Simulation summary

Ga$_2$MnTa$_3$C$_2$ (P3m1, No. 156) by r2SCAN meta-GGA → absolute value of the spin moment μ$_S$ at the Mn site (SOC included) 2.88 Bohr magnetons, net spin magnetisation including spin-orbit coupling 2.87 μB per formula unit
Tl3Sc2US6 (C2/m) by r2SCAN meta-GGA → absolute value of the spin moment μ$_S$ at the U site (SOC included) 2.23 Bohr magnetons